formula; space group; case; functional; remark; result
Mg₃Si₆P₈; P4₃32, no. 212; S substitutional on P, Wyckoff 24e, x = 0.11, y = 0.14, z = 0.38; hybrid DFT (HSE06); -; "transition level (-/+) above Ev 2.03 eV; transition level (-/+) below Ec 0.65 eV"
hafnium dioxide (HfO₂); Pca2₁, no. 29; interstitial Ag; DD-RSH-CAM; further charges may be stable; "triple donor level (2+/3+) above Ev 1.20 eV; triple donor level (2+/3+) below Ec 5.99 eV; double donor level (+/2+) above Ev 1.87 eV; double donor level (+/2+) below Ec 5.31 eV; transition level (-/+) above Ev 5.20 eV; transition level (-/+) below Ec 1.98 eV"
4H-silicon carbide; -; complex formed by a Mg substitutional on Si and a Ti substitutional on Si; hybrid DFT (HSE06); -; "donor level (0/+) above Ev 0.17 eV; donor level (0/+) below Ec 2.97 eV; acceptor level (-/0) above Ev 0.63 eV; acceptor level (-/0) below Ec 2.51 eV; double acceptor level (2-/-) above Ev 1.10 eV; double acceptor level (2-/-) below Ec 2.04 eV"
Sr2ZnP2; Ibam; P on Zn's site; hybrid DFT (HSE06); further charges may be stable; "transition level (+/3+) above Ev 0.33 eV; transition level (+/3+) below Ec 1.07 eV; donor level (0/+) above Ev 0.82 eV; donor level (0/+) below Ec 0.57 eV; acceptor level (-/0) above Ev 0.87 eV; acceptor level (-/0) below Ec 0.53 eV"
AuPS₄; P1̄, no. 2; Br substitutional on S, atomic position 2i: 0.33, 0.97, 0.83; r2SCAN+rVV10 with HSE06 band edges; -; "donor level (0/+) above Ev 0.78 eV; donor level (0/+) below Ec 1.08 eV; acceptor level (-/0) above Ev 1.46 eV; acceptor level (-/0) below Ec 0.40 eV"
PdGeO₄; C2/m, no. 12; missing Ge atom; r2SCAN+rVV10 with HSE06 band edges; -; "double donor level (+/2+) above Ev 0.21 eV; double donor level (+/2+) below Ec 2.90 eV; donor level (0/+) above Ev 0.82 eV; donor level (0/+) below Ec 2.29 eV; acceptor level (-/0) above Ev 1.86 eV; acceptor level (-/0) below Ec 1.25 eV"
cubic KY₃F₁₀; -; Hf substitutional on Y; r2SCAN with HSE06 band edges; -; "donor level (0/+) above Ev 7.76 eV; donor level (0/+) below Ec 1.41 eV; acceptor level (-/0) above Ev 8.05 eV; acceptor level (-/0) below Ec 1.11 eV"
glassy LaAlO₃; -; P substitutional on O, avg. over sites; DFT (r2SCAN); "the same calculation in HSE06 failed its lab check; a learned potential made the glass"; "donor level (0/+) above Ev 2.63 eV; acceptor level (-/0) above Ev 1.83 eV; transition level (-/+) above Ev 2.23 eV"
delafossite copper indium oxide; R3̄m, no. 166; vanadium substitutional on Cu; hybrid DFT (HSE06); further charges may be stable; "double donor level (+/2+) above Ev 0.16 eV; double donor level (+/2+) below Ec 1.53 eV"
RbNaS; P4/nmm, no. 129; N substitutional on S; r2SCAN+rVV10 with HSE06 band edges; -; "double donor level (+/2+) above Ev 0.32 eV; double donor level (+/2+) below Ec 3.15 eV; donor level (0/+) above Ev 1.15 eV; donor level (0/+) below Ec 2.32 eV; acceptor level (-/0) above Ev 2.84 eV; acceptor level (-/0) below Ec 0.62 eV"
CoBO₃; R3̄c, no. 167; missing O atom; hybrid DFT (HSE06); -; "donor level (0/+) above Ev 2.12 eV; donor level (0/+) below Ec 1.15 eV; acceptor level (-/0) above Ev 2.32 eV; acceptor level (-/0) below Ec 0.94 eV"
cuspidine (Ca₄Si₂O₇F₂); -; F interstitial; r2SCAN with HSE06 band edges; -; "acceptor level (-/0) above Ev 2.28 eV; acceptor level (-/0) below Ec 4.17 eV"
Cd₂TeSe; I4̄2d, no. 122; In substitutional on Cd; r2SCAN+rVV10 with HSE06 band edges; -; "donor level (0/+) above Ev 1.45 eV; donor level (0/+) below Ec 0.01 eV"
wurtzstannite CZGS; -; N substitutional on S, site 2a: 0 0.68 0.36; hybrid DFT (HSE06); further charges may be stable; "acceptor level (-/0) above Ev 0.57 eV; acceptor level (-/0) below Ec 1.20 eV"
CaAg2SiSe4; I222; Li on Ca's site; hybrid DFT (HSE06); -; "acceptor level (-/0) above Ev 0.02 eV; acceptor level (-/0) below Ec 0.78 eV"
orthorhombic CsAgCl₂; -; O substitutional on Cl, 4c position, (x, y, z) = (0, 0.72, 0.25); hybrid DFT (HSE06); further charges may be stable; "acceptor level (-/0) above Ev 1.25 eV; acceptor level (-/0) below Ec 2.54 eV"
Ge₅Si₁₁; P1, no. 1; P substitutional on Ge, site 1a: 0.0 0.87 0.37; r2SCAN with HSE06 band edges; further charges may be stable; "donor level (0/+) above Ev 1.05 eV; donor level (0/+) below Ec 0.02 eV"
La₂Ag₂O₂TeSe; P4mm, no. 99; F substitutional on Se; hybrid DFT (HSE06); -; "donor level (0/+) above Ev 0.98 eV; donor level (0/+) below Ec 1.07 eV; acceptor level (-/0) above Ev 1.03 eV; acceptor level (-/0) below Ec 1.02 eV"
K2NiF4-type Ba₂ZrO₄; -; interstitial H; hybrid DFT (HSE06); -; "transition level (-/+) above Ev 3.34 eV; transition level (-/+) below Ec 1.26 eV"
Ca₂Pt₃O₈; R3̄m, no. 166; N substitutional on O, 6c position, (x, y, z) = (0, 0, 0.1); hybrid DFT (HSE06); -; "acceptor level (-/0) above Ev 1.20 eV; acceptor level (-/0) below Ec 1.71 eV"
Sr₅Al₂Sb₆; Pnma, no. 62; Ge substitutional on Sb, 8d site (0.17, 0.56, 0.17); r2SCAN+rVV10 with HSE06 band edges; further charges may be stable; "acceptor level (-/0) above Ev 0.22 eV; acceptor level (-/0) below Ec 1.07 eV"
AuOF; R-3; Cl on F's site; r2SCAN with HSE06 band edges; -; "donor level (0/+) above Ev 0.28 eV; donor level (0/+) below Ec 2.94 eV"
BaSi₂P₂; P4₂mc, no. 105; C substitutional on P; hybrid DFT (HSE06); -; "acceptor level (-/0) above Ev 0.19 eV; acceptor level (-/0) below Ec 1.15 eV"
BiGa₂S₄; P4/nnc, no. 126; missing S atom; DD-RSH-CAM; -; "transition level (0/2+) above Ev 1.69 eV; transition level (0/2+) below Ec 1.97 eV; transition level (2-/0) above Ev 2.60 eV; transition level (2-/0) below Ec 1.07 eV"
2H-gallium(III) arsenide; -; missing As atom; r2SCAN with HSE06 band edges; further charges may be stable; "transition level (-/+) above Ev 0.59 eV; transition level (-/+) below Ec 0.75 eV; transition level (3-/-) above Ev 0.79 eV; transition level (3-/-) below Ec 0.55 eV"
Ag₄P₂S₇; C2/c, no. 15; F substitutional on S, at (0.0, 0.37, 0.6), Wyckoff 8f; hybrid DFT (HSE06); -; "transition level (-/+) above Ev 1.71 eV; transition level (-/+) below Ec 1.19 eV"
Cd₂ZnSe₂S; Cmc2₁, no. 36; Fe substitutional on Zn; hybrid DFT (HSE06); -; "donor level (0/+) above Ev 0.51 eV; donor level (0/+) below Ec 1.51 eV"
PZT 80/20 (Pb₅Zr₄TiO₁₅); Cm, no. 8; Pb-on-Zr antisite, site 2a: 0.45 0 0.11; hybrid DFT (HSE06); -; "transition level (2-/0) above Ev 2.34 eV; transition level (2-/0) below Ec 1.65 eV"
KNaTe; Pnma, no. 62; Mg substitutional on Na; hybrid DFT (HSE06); further charges may be stable; "donor level (0/+) above Ev 2.84 eV; donor level (0/+) below Ec 0.06 eV"
alpha-quartz silicon dioxide; -; complex formed by a C substitutional on Si and a missing Si atom; DFT (r2SCAN); "C_Si–v_Si(-2) has rearranged away from the named sites; the host may rearrange around C_Si–v_Si(-2); C_Si–v_Si(-2) may not be converged; C_Si–v_Si(-3) may not be converged; C_Si–v_Si can rearrange into a lower defect"; triple acceptor level (3-/2-) above Ev 4.41 eV
beta-gallia; C2/m, no. 12; complex formed by a F substitutional on O and an O interstitial; DFT (r2SCAN); "the host may rearrange around F_O–O_i(+2); the host may rearrange around F_O–O_i(+1)"; double donor level (+/2+) above Ev 0.25 eV
Li₅TaO₅; C2/m, no. 12; Ti substitutional on Ta; hybrid DFT (HSE06); -; "transition level (-/+) above Ev 1.12 eV; transition level (-/+) below Ec 4.24 eV; double acceptor level (2-/-) above Ev 5.36 eV; double acceptor level (2-/-) below Ec 0.01 eV"